First-principles data

Q: What does PET-OMAD-S (machine-learned potential) give for MoV2C2 (space group R-3m)?
A: The formation energy is -0.35 eV atom⁻¹.

Task: estimate the r2SCAN+U result for lithium strontium plutonium bromide (Li2SrPuBr8) (space group P-1).
Answer: formation energy -1.82 eV atom⁻¹

Task: estimate the r2SCAN+U result for gallium vanadium oxide (GaVO3) (space group Cmcm).
Answer: formation energy -2.28 eV atom⁻¹

Q: What does HSE06 give for Ti4Al2CO (space group P-3m1)?
A: The formation energy is -1.15 eV atom⁻¹.